DFT results

At the r²SCAN level, ZrTi4Ni [No. 123] shows an average Bader volume per Zr atom of 22.7 Å3 and an average Bader volume per Ni atom of 17.8 Å3.

At the r²SCAN level, La3RhGa [No. 12] shows a maximum ρλ over the transport axes of 40.1 ×10⁻¹⁶ Ω m² and a degree of spin polarization of the current of -5 %.

At the r²SCAN level, a (112)-oriented surface of Nb2RhPt [No. 139] (top layer Nb2RhPt, then Nb2RhPt) shows an E_vac − EF of 4.68 eV.

At the r²SCAN level, CuCo4GaSe8 [No. 216] shows a mean atoms-in-molecules (AIM) charge on Cu of 0.44 e, a mean atoms-in-molecules (AIM) charge on Co of 0.62 e, a mean atoms-in-molecules (AIM) charge on Ga of 1.01 e and a mean atoms-in-molecules (AIM) charge on Se of -0.49 e.

At the HSE level, Ba3Mn2As2Te2 [R-3m] shows an enthalpy of formation of -1.38 eV/atom.

At the r²SCAN level, CaAgZnGe2 [No. 119] shows a main component Vzz of the EFG tensor at Zn of -2.45 ×10²¹ V/m², an EFG asymmetry parameter η at the Zn site of 0.00, an absolute value of the nuclear quadrupole coupling constant of zinc of 7.22 MHz, a position of the highest-frequency peak in the zinc NQR spectrum of 2.17 MHz, a main component Vzz of the EFG tensor at Ge of 4.12 ×10²¹ V/m² and an EFG asymmetry parameter η at the Ge site of 0.28.

According to r²SCAN, NbV2Pd6 [C2/m] has a main component Vzz of the EFG tensor at Nb of 5.01 ×10²¹ V/m², an EFG asymmetry parameter η at the Nb site of 0.42, an absolute value of the nuclear quadrupole coupling constant of niobium of 38.8 MHz, a position of the highest-frequency peak in the niobium NQR spectrum of 6.37 MHz, a main component Vzz of the EFG tensor at V of 3.28 ×10²¹ V/m² and an EFG asymmetry parameter η at the V site of 0.51.

At the MACE-MPA-0 (machine-learned potential) level, Mn4Co3Ni [No. 123] shows a lowest zone-centre optic mode frequency (negative when imaginary) of 110.9 cm-1.

According to r²SCAN, LaIr2 [No. 227] (at the lattice parameters of NdIr2) has a lowest zone-centre optic mode frequency (negative when imaginary) of 56.31 cm-1.

According to r²SCAN, Mg3ZnIn [C2/m] has a density of electronic states at εF of 0.33 per eV per atom.

According to MACE-MPA-0 (machine-learned potential), FeRuRhGe [No. 216] has a lowest zone-centre optic mode frequency (negative when imaginary) of 179.6 cm-1.

According to r²SCAN, ScZrRuCu [P4mm] has a main component Vzz of the EFG tensor at Sc of -0.32 ×10²¹ V/m², an EFG asymmetry parameter η at the Sc site of 0.00, an absolute value of the nuclear quadrupole coupling constant of scandium of 1.71 MHz, a position of the highest-frequency peak in the scandium NQR spectrum of 0.367 MHz, a main component Vzz of the EFG tensor at Zr of 2.02 ×10²¹ V/m² and an EFG asymmetry parameter η at the Zr site of 0.00.

At the r²SCAN level, Pt4Cu [No. 166] shows a real part of the dielectric constant at a wavelength of 633 nm of -20 and an ε2 at 633 nm of 21.

According to HSE06 + SOC, holes in Sr2Sb2O2S3 [No. 12] has a (S²σ/τ)_max at T = 300 K of 8.3 ×10¹⁰ W/(m K² s), a (S²σ/τ)_max at T = 600 K of 27 ×10¹⁰ W/(m K² s) and a (S²σ/τ)_max at T = 900 K of 47 ×10¹⁰ W/(m K² s).

At the r2SCAN + SOC level, ZrTi3Mn2 [No. 123] shows a magnetic anisotropy constant K of -0.13 MJ/m³, a magnetocrystalline anisotropy energy of -0.037 meV per magnetic atom and a magnetization due to electron spin of 0.06 T.

At the HSE level, Al_Si-Al_Si in sinoite (disilicon dinitride oxide) shows a complex binding energy (positive if bound) for Al_Si× + Al_Si• → (Al_Si–Al_Si)• of 0.25 eV, a complex binding energy (positive if bound) for Al_Si× + Al_Si× → (Al_Si–Al_Si)× of 0.29 eV, a complex binding energy (positive if bound) for Al_Si′ + Al_Si× → (Al_Si–Al_Si)′ of 0.34 eV and a complex binding energy (positive if bound) for Al_Si′ + Al_Si′ → (Al_Si–Al_Si)′′ of -0.89 eV.

According to r²SCAN, Sr2CeTcO6 [No. 14] has an n-type DOS effective mass of 45 m_0, a conduction band effective density of states Nc at 300 K of 7.6e+21 cm⁻³, a gap to the next-higher conduction band in the same spin channel of 0.02 eV, a valence-band hole effective mass of 2.1 m_0, a hole DOS effective mass of 3.6 m_0 and a hole effective density of states (Nv) at 300 K of 1.7e+20 cm⁻³.

At the r2SCAN+D3(BJ)-ATM level, CdGa4P4Te [No. 160] shows a computed bandgap of 0.34 eV.

According to r2SCAN with hybrid band edges, a MoS2 monolayer channel with a Ta0.6Hf0.4O2.3 dielectric (remark: a learned potential made the glass; this method failed its lab check) has a conduction-band edge of Ta0.6Hf0.4O2.3 above that of MoS2 of 1.571 eV and a valence-band edge of MoS2 above that of Ta0.6Hf0.4O2.3 of 1.972 eV.

According to r2SCAN+rVV10, 2H-WTe2 [P63/mmc] has a vibrational free energy F_vib at T = 50 K of 26 meV atom⁻¹, a vibrational free energy F_vib at T = 100 K of 22 meV atom⁻¹, a vibrational free energy F_vib at T = 200 K of 0.0 meV atom⁻¹, a vibrational free energy F_vib at T = 298 K of -34 meV atom⁻¹, a vibrational free energy F_vib at T = 600 K of -179 meV atom⁻¹ and a vibrational free energy F_vib at T = 1000 K of -431 meV atom⁻¹.

According to optB86b-vdW, a (001) film of VCuAl (about 8 Å thick, with Mn for the outermost Cu) has an E_vac − EF of 3.97 eV.

At the r2SCAN+D3(BJ) level, TiVSn2S8 [No. 164] shows an enthalpy of formation of -0.92 eV/atom.

At the r2SCAN+U level, Li2CdUCl8 [No. 10] shows an E_above_hull of 40 meV atom⁻¹ and a mass density of 3.59 g/cm³.

According to r2SCAN+rVV10 with HSE06 band edges, cubic InSb (111)A on a rhombohedral Al2O3 (0001) substrate has a valence-band edge of InSb above that of Al2O3 of 2.78 eV and a conduction-band edge of InSb above that of Al2O3 of -5.33 eV.

According to r2SCAN+rVV10, antimony-121 Mössbauer spectra of Na3SrEu2BiSb2 [No. 38] has a chemical isomer shift of antimony with respect to InSb of 1.49 mm/s, a Sb Mössbauer quadrupole coupling constant e²qQ of -0.35 mm/s, a main component Vzz of the EFG tensor at Sb of 0.80 ×10²¹ V/m² and an EFG asymmetry parameter η at the Sb site of 0.03.

At the r²SCAN level, AgAu7In2Sn2 [I4/mmm] shows a maximum ρλ over the transport axes of 35.3 ×10⁻¹⁶ Ω m².

According to r²SCAN, La3MgO [No. 221] has a mass density of 5.65 g/cm³, an energy relative to competing phases of -27 meV atom⁻¹, a crystal binding energy relative to isolated atoms of 4.58 eV/atom and a density of states at the Fermi level of 0.71 per eV per atom.

According to r2SCAN+rVV10, K (110) deposited on Ta-terminated TaN (10−12) (tungsten carbide structure) has an ideal work of separation of 1.11 J m⁻², a Wad (capped at 2γ_metal) of 0.265 J m⁻², a Young's contact angle of 0 ° and an interlayer distance at the interface of 2.60 Å.

At the r²SCAN level, V_Pd× in PdTe2 (palladium ditelluride) [No. 62] (supercell of 24 atoms) shows a density of states N(E) averaged over approximately EF ± 0.4 eV of 0.457 states/eV per atom.

According to HSE, Sr2Ga2SiO7 [No. 4] has a computed bandgap of 5.28 eV.

At the r2SCAN+rVV10 level, C4H14O6P2Sn [No. 14] shows a bulk/shear modulus ratio of 1.51, a longitudinal speed of sound of 3.41 km s⁻¹, a S-wave velocity VS of 2.02 km s⁻¹, an average sound velocity of 2.24 km s⁻¹, a ΘD of 314 K and a minimum lattice thermal conductivity of 0.92 W/(m K).

According to r²SCAN, BaAu2InSn [No. 119] has a C11 of 96.6 GPa, a C12 of 33.1 GPa, a C13 of 57.1 GPa, a C33 of 83.9 GPa, a C44 of 31.3 GPa and a C66 of 19.5 GPa.